Computed values

With DFT-r2SCAN, we obtain for MgHfNiIr [F-43m] a unscreened plasma energy of free electrons of 5.49 eV, a lowest plasmon of 14.81 eV, a plasmonic quality −ε1/ε2 at 633 nm of 0.24, a sunlight absorbed by an opaque piece of 41 %, a daylight through a 10 nm film of 44 % and a mean interband ε2 from 800 to 2500 nm of 35.
Calculations on trigonal Ir₂PdZn₆ [P3̄1m] with DFT-r2SCAN yield a unscreened plasma energy of free electrons of 5.29 eV, a least unscreened plasma energy over polarisations of 5.06 eV, a lowest plasmon of 14.19 eV, a plasmonic quality −ε1/ε2 at 633 nm of 0.63, a sunlight absorbed by an opaque piece of 38 % and a daylight through a 10 nm film of 40 %.
With DFT-r2SCAN, we obtain for hexagonal DyCuSn [P6₃/mmc] a unscreened plasma energy of free electrons of 3.19 eV, a least unscreened plasma energy over polarisations of 2.22 eV, a lowest plasmon of 13.98 eV, a plasmonic quality −ε1/ε2 at 633 nm of 0.37, a sunlight absorbed by an opaque piece of 47 % and a daylight through a 10 nm film of 38 %.
Calculations on rhombohedral MgAg₆Zn₈ [R3̄] with DFT-r2SCAN yield a unscreened plasma energy of free electrons of 6.06 eV, a least unscreened plasma energy over polarisations of 5.35 eV, a lowest plasmon of 9.57 eV, a plasmonic quality −ε1/ε2 at 633 nm of 1.4, a sunlight absorbed by an opaque piece of 20 % and a daylight through a 10 nm film of 22 %.